crystal, symmetry, case, functional, γel [mJ/(mol K²)]
tetragonal Ag2Ti, P4/nmm, -, PBEsol+DMFT, 4.989
cubic ZnNiTe, F-43m, -, PBEsol+DMFT, 2.220
tetragonal Ga2CoIr, P4/mmm, "(110) face, 8.3 Å thick", PBEsol+DMFT, 10.080
tetragonal Ir2FeHf3, P4/mmm, -, PBEsol+DMFT, 26.754
trigonal CuMgS2, P3m1, "(11-20) face, 5.7 Å thick", PBEsol+DMFT, 5.456
cubic LiNi4Hf, F-43m, -, PBEsol+DMFT, 17.688
monoclinic CuFeHf4P2, Pm, [001] axis strained uniaxially by +3%, PBEsol+DMFT, 13.704
orthorhombic NiPt6Co2, Fmmm, -, PBEsol+DMFT, 137.52
orthorhombic RhYC2, Amm2, [010] axis strained uniaxially by +1%, PBEsol+DMFT, 1.868
cubic PbRuLa3, Pm-3m, -, PBEsol+DMFT, 7.925
orthorhombic SnNi2Ba2SbGe4, Amm2, with the lattice vectors of Ba2Pt2SnSbGe4, PBEsol+DMFT, 10.80
cubic CuCo4Ti, F-43m, -, PBEsol+DMFT, 63.96
tetragonal RuTaN, P4/nmm, -, PBEsol+DMFT, 5.019
La3NiAl3Ge2, P-62m, -, PBEsol+DMFT, 10.467
tetragonal NiAu2ScB, P4/mmm, -, PBEsol+DMFT, 6.765
W3Mo, Cmmm, -, PBEsol+DMFT, 4.732
Co3Si, P63/mmc, -, PBEsol+DMFT, 18.992
MgCaS2, -, "thin (001)-oriented layer, approximately 8 Å thick, indexed in the ordered unit cell, with Cu on the outermost Mg sites", PBEsol+DMFT, 4.372
VSTe, R-3m, -, PBEsol+DMFT, 24.423
Ni2AgS4, P2/m, at 9 GPa, PBEsol+DMFT, 5.950
trigonal In2Pd4Zr3, P-3m1, 9 GPa, PBEsol+DMFT, 12.060
hexagonal Pt3Nb, P63/mmc, -, PBEsol+DMFT, 6.012
tetragonal Ru2WSi, P4/mmm, -, PBEsol+DMFT, 5.332
hexagonal Fe6SiSn2, P-62m, -, PBEsol+DMFT, 405.09